At the r²SCAN+U level, the pseudobrookite Fe₂TiO₅ (011) surface shows an E_vac − E_VBM of 6.32 eV.
At the DFT (LDA) level, a substitutional tellurium impurity at the bromine site in WCl₃Br (C2/m) (1 of 6 replaced) (remark: doubtful: it includes the strain energy of another functional's geometry) shows an energy of substitution of 1.94 eV.